{"compound": "CdMgSSe", "space_group": "R3m, rhombohedral", "method": "r2SCAN meta-GGA", "lowest optical phonon at the zone centre (negative if imaginary) [cm⁻¹]": 30.87, "mean electronic relative permittivity": 4.915, "long-wavelength refractive index (mean over directions)": 2.217}
{"compound": "C6H8N2O4", "space_group": "P21/c", "method": "HSE06 hybrid DFT", "calculated band gap [eV]": 2.8}
{"compound": "MnFePt2Ni8", "space_group": "C2/m, monoclinic", "method": "r2SCAN+rVV10", "density of states within about 0.4 eV of the Fermi level [states/eV per atom]": 0.754, "spin polarisation near the Fermi level [%]": -59.11, "largest spin moment on one atom [μB]": 3.793}
{"compound": "Zn2CrS4", "space_group": "Aem2, orthorhombic", "method": "HSE06 hybrid DFT", "net magnetic moment [μB/atom]": 0.3}
{"compound": "Bi2NiO6", "space_group": "P4_2/mnm, tetragonal", "method": "GW (G0W0@HSE06)", "calculated band gap [eV]": 0.7}
{"compound": "Sr3Ag7Al2", "space_group": "R-3m", "method": "r2SCAN meta-GGA", "mean Bader charge (Sr) [e]": 1.32, "mean Bader charge (Ag) [e]": -0.82, "mean Bader charge (Al) [e]": 0.90}
{"compound": "Ag (001)/rock salt-type LiF (001)", "method": "r2SCAN+rVV10", "remark": "this method failed a lab check: a work of adhesion's change between two substrates", "work of separation [J/m²]": 0.370, "work of adhesion (at most twice the metal's surface energy) [J/m²]": 0.371, "contact angle [degrees]": 136}
{"compound": "MgAl2S4 (magnesium thioaluminate)", "space_group": "R-3m, rhombohedral", "system": "free carriers (electrons)", "method": "r2SCAN + SOC", "Seebeck coefficient at 900 K (doping 1e+18 per cm³) [μV/K]": -720, "Seebeck coefficient at 900 K (doping 1e+19 per cm³) [μV/K]": -522, "Seebeck coefficient at 900 K (doping 1e+20 per cm³) [μV/K]": -326, "Seebeck coefficient at 900 K (doping 1e+21 per cm³) [μV/K]": -141}
{"compound": "Hf2ZrGeO8", "space_group": "I-42m, tetragonal", "method": "r2SCAN meta-GGA", "highest phonon frequency [cm-1]": 800, "highest longitudinal phonon frequency at gamma [cm-1]": 795, "mean phonon frequency [cm-1]": 388, "Debye temperature of the mean phonon frequency [K]": 745, "widest phonon gap [cm-1]": 0, "zero point energy [meV/atom]": 72.2}
{"compound": "CsTi2Ir8Sb2", "space_group": "P4/mmm, tetragonal", "method": "r2SCAN meta-GGA", "shear modulus [GPa]": 70, "Young's modulus [GPa]": 168}
{"compound": "Cr2MnFeN", "space_group": "P4/mmm, tetragonal", "method": "r2SCAN meta-GGA", "magnetisation [T]": 0.17, "spin polarisation at Fermi level [%]": 24}
{"compound": "La2CoNi3", "space_group": "R-3m, rhombohedral", "method": "r2SCAN meta-GGA", "plasma frequency [eV]": 2.82, "rms Fermi velocity [×10⁵ m/s]": 2.79, "resistivity times mean free path [×10⁻¹⁶ Ω m²]": 18.6, "lowest plasma frequency [eV]": 2.79, "highest plasma frequency [eV]": 2.87, "resistivity times mean free path along best axis [×10⁻¹⁶ Ω m²]": 17.7}
{"compound": "Ca2Ge3O8", "space_group": "C2/m, monoclinic", "method": "DFT (PBEsol)", "elastic Debye temperature [K]": 533.6}
{"compound": "BaHf3Sb4", "space_group": "Fmmm", "method": "r2SCAN+rVV10", "net magnetic moment [μB/atom]": 0.0}
{"compound": "La4Rh2Ag5", "space_group": "P2/m", "method": "r2SCAN meta-GGA", "states at the Fermi level per eV per atom of its element (La 5d)": 0.76, "states at the Fermi level per eV per atom of its element (La 4f)": 0.060, "states at the Fermi level per eV per atom of its element (Rh 4d)": 0.20, "states at the Fermi level per eV per atom of its element (Ag 4d)": 0.034}
{"compound": "Fm-3m NbN(100) on I23 Bi12GeO20(100)", "method": "r2SCAN+rVV10", "remark": "this method failed a lab check: work of separation", "work of separation [J/m²]": 1.93}
{"compound": "CrAs (chromium arsenide)", "space_group": "P6_3/mmc, hexagonal", "method": "r2SCAN meta-GGA", "largest atomic moment [μB]": 2.83, "lead of parallel spins over the best other order [meV per magnetic atom]": -25, "observed": "CrAs (MnP type, Pnma): ordered moment = 1.7 μB (for Cr)"}
{"compound": "LaAgP2Se6", "space_group": "P-31c, trigonal", "method": "r2SCAN+rVV10", "elastic constant (C11) [GPa]": 51.8, "elastic constant (C12) [GPa]": 27.7, "elastic constant (C13) [GPa]": 10.3, "elastic constant (C33) [GPa]": 26.8, "elastic constant (C44) [GPa]": 6.2, "elastic constant (C15) [GPa]": -3.2}
{"compound": "CaLaIrO6", "space_group": "P-31c, trigonal", "method": "r2SCAN meta-GGA", "net magnetic moment [μB/atom]": 0.2}
{"compound": "Cu15ZnAl4", "space_group": "P4/mmm, tetragonal", "method": "r2SCAN meta-GGA", "wavelength (dip in reflectance) [nm]": 530, "reflectance (dip in reflectance) [%]": 38}
{"compound": "Hf3ZrC2S2", "space_group": "P-6m2, hexagonal", "system": "P-6m2 order with 15% unlike pairs", "method": "r2SCAN meta-GGA", "density [g/cm³]": 9.920, "mean distance to the nearest neighbour [Å]": 2.383, "lattice constant a [Å]": 3.387, "lattice constant c [Å]": 24.09}
{"compound": "K2CuP", "space_group": "Cmcm", "method": "HSE06 hybrid DFT", "calculated least direct gap [eV]": 1.99, "calculated band gap with spin-orbit coupling [eV]": 1.88}
{"compound": "Nb2Pt3", "space_group": "Immm", "method": "r2SCAN+rVV10", "net magnetic moment [μB/atom]": 0.0}
{"compound": "Bi2Se3O10 (110) covered by Sb2Te (0001)", "method": "r2SCAN+rVV10", "remark": "this method failed a lab check: work of separation", "work of separation [J/m²]": 0.19}
{"compound": "Sr(NH2)2", "space_group": "I41/amd", "method": "r2SCAN meta-GGA", "energy above hull [meV/atom]": 0.0, "cohesive energy [eV/atom]": 3.60, "density [g/cm³]": 2.41, "observed": "density = 2.45 g/cm³ (anatase type, pycnometry)"}
{"compound": "Na2HgGeO4", "space_group": "Pmn21", "method": "r2SCAN meta-GGA", "energy above hull [meV/atom]": 35, "cohesive energy [eV/atom]": 3.76, "density [g/cm³]": 5.40, "formation energy with spin-orbit coupling [eV/atom]": -1.525}
{"compound": "TlGaSSe", "space_group": "P6_3mc, hexagonal", "method": "HSE06+D3", "calculated smallest direct gap [eV]": 0.980}
{"compound": "SrSnO3", "space_group": "Imma", "method": "r2SCAN meta-GGA", "lowest optical phonon at the zone centre (negative if imaginary) [cm⁻¹]": 72.40, "mean electronic relative permittivity": 3.967, "long-wavelength refractive index (mean over directions)": 1.992}
{"compound": "MnRh4Ga3", "space_group": "R-3m, rhombohedral", "method": "r2SCAN meta-GGA", "reflectance (450 nm) [%]": 47, "reflectance (550 nm) [%]": 49, "reflectance (633 nm) [%]": 48, "reflectance (650 nm) [%]": 48}
{"compound": "SrZnH4", "space_group": "I4_1/a, tetragonal", "system": "(112) face", "method": "r2SCAN meta-GGA", "surface energy [J/m2]": 0.4}
{"compound": "MoRh3Zn2", "space_group": "P4/mmm, tetragonal", "method": "r2SCAN+rVV10", "density of states within about 0.2 eV of the Fermi level [states/eV per atom]": 0.581}
{"compound": "Y6Fe", "space_group": "Pnma, orthorhombic", "method": "r2SCAN meta-GGA", "volume [Å³/atom]": 31}